Simulation summary

chromium tetraboride (Pnnm, no. 58) by r2SCAN -> ρ 4.34 g/cm^3, signed distance to the hull of all other phases (positive above) -61 meV per atom, cohesive energy per atom 5.92 eV per atom, total DOS at the Fermi energy 0.07 per eV per atom [experiment: density = 4.25 g/cm³ (orthorhombic)]
RbScO$_{2}$ (P6$_{3}$/mmc, no. 194), +2% uniaxial deformation along [1-100], cell otherwise fixed by HSE06 -> lowest ω$_{opt}$(Γ) (< 0 if imaginary) 66.01 1/cm
AcH(CN$_{2}$) (P2$_{1}$/m, no. 11) by HSE06 -> calculated smallest direct gap 4.64 eV, calculated E$_{gap}$ with SO coupling 4.55 eV, calculated min. direct gap (incl. SOC) 4.63 eV
MnAu$_{2}$Zn (Fm-3m, no. 225), (110) face, 4.4 Å slab by HSE06 -> calculated band-gap energy 0.00 eV
BiGeF$_{5}$ (P1, no. 1), hole-type charge carriers by r2SCAN + SOC (remark: The holes are so heavy that they may hop rather than move in bands, which the calculation assumes) -> maximum power factor per unit relaxation time (PF/τ) at 300 K 8.6 ×10¹⁰ W/(m K² s), maximum power factor per unit relaxation time (PF/τ) at 600 K 11 ×10¹⁰ W/(m K² s), maximum power factor per unit relaxation time (PF/τ) at 900 K 11 ×10¹⁰ W/(m K² s)
NaLiZn2Cl6 (C2/c) by r2SCAN+rVV10 -> splitting of the top two valence bands 0.18 eV
La$_{2}$AuInTe$_{5}$ (Cmc2$_{1}$, no. 36) by r2SCAN+rVV10 -> bulk-to-shear modulus ratio 2.29, longitudinal speed of sound 3.31 km s⁻¹, v$_{t}$ 1.74 km s⁻¹, average speed of sound 1.95 km s⁻¹, T$_{D}$ 183 K, κ$_{ph}$,min 0.38 W/(m·K)
Pt$_{9}$Ga$_{2}$Sn (P4/mmm, no. 123) by r2SCAN -> principal component of the electric field gradient at the gallium site -0.48 ×10²¹ V/m², Ga quadrupolar asymmetry parameter η$_{Q}$ 0.00, magnitude of e²qQ/h at the Ga site 1.99 MHz, highest pure quadrupole resonance frequency of gallium 0.994 MHz, principal component of the electric field gradient at the tin site 2.86 ×10²¹ V/m², Sn quadrupolar asymmetry parameter η$_{Q}$ 0.00
BaMgPF (P4/nmm, no. 129) by r2SCAN -> V/N 22.1 Å³/atom
sodium monouranate (Pbam, no. 55), electron transport by r2SCAN + SOC (remark: The electrons are so heavy that they may hop rather than move in bands, which the calculation assumes) -> maximum power factor per unit relaxation time (PF/τ) at 300 K 11 ×10¹⁰ W/(m K² s), maximum power factor per unit relaxation time (PF/τ) at 600 K 11 ×10¹⁰ W/(m K² s), maximum power factor per unit relaxation time (PF/τ) at 900 K 9.1 ×10¹⁰ W/(m K² s)
Ba$_{4}$PdCu (P2/m, no. 10) by r2SCAN+rVV10 -> Ba–Pd nearest-neighbor distance 3.13 Å, Ba–Cu nearest-neighbor distance 3.20 Å
ScGaN2 (Cm), -1% uniaxial strain along [010] by DD-r2SCANH -> calculated band-gap energy 3.47 eV